Simulation summary

Al$_{2}$InGaP$_{3}$Sb (Amm2)
functional: r²SCAN+rVV10+SOC
cell volume V: 376.4 Å³
number of formula units Z: 2

RuPt2AgAl2 (P-4m2)
functional: PBEsol
cell volume V (Z = 1): 103.7 Å³

W$_{2}$O$_{3}$IBr$_{3}$ (Cm)
functional: rev-vdW-DF2
cell volume V (Z = 4): 854.2 Å³

HfZrTiNi (I4/mmm)
functional: PBEsol
cell volume V (Z = 4): 278.1 Å³

SrPbTi$_{2}$O$_{6}$ (P4/mmm)
functional: PBEsol
cell volume V (10 atoms): 119.7 Å³

VMn$_{5}$RhIr$_{5}$Pd (I4mm)
functional: r²SCAN
cell volume V (26 atoms): 357.2 Å³
volume per atom: 13.74 Å³

RhSn$_{4}$ (Ccce)
functional: r²SCAN
cell volume V: 464.8 Å³
number of formula units Z: 4

BaSrTeBr$_{2}$ (P2/m)
functional: PBEsol+D3
cell volume V (10 atoms): 357.6 Å³

ordered V$_{3}$Sn$_{0.5}$Ge$_{0.5}$ (Pm$\bar{3}$)
functional: r²SCAN+D3(BJ)
cell volume V (8 atoms): 111.2 Å³
volume per atom: 13.90 Å³

Cu$_{3}$TaTe$_{2}$Se$_{2}$ (Cmm2)
functional: r²SCAN+rVV10
cell volume V: 382.7 Å³
number of formula units Z: 2
volume per atom: 23.92 Å³

CsNa$_{2}$ (P6$_{3}$/mmc)
functional: LDA
cell volume V: 584.5 Å³
number of formula units Z: 4
volume per atom: 48.71 Å³

ZrS2 (R-3m)
functional: rev-vdW-DF2
cell volume V (hexagonal axes): 207.2 Å³
number of atoms in the cell: 9

BaNbP$_{2}$O$_{8}$ (C2/m)
functional: TM
cell volume V (Z = 2): 341.3 Å³

SrCaI$_{4}$ (P2/m)
functional: r²SCAN+D3(BJ)
cell volume V: 258.6 Å³
number of formula units Z: 1

CdMg$_{3}$Te$_{4}$ (Pmm2)
functional: PBEsol
cell volume V: 268.8 Å³
number of formula units Z: 1
volume per atom: 33.60 Å³

In$_{5}$Cl$_{9}$ (R$\bar{3}$c)
functional: PBEsol
cell volume V (hexagonal axes): 2257 Å³
number of formula units Z: 6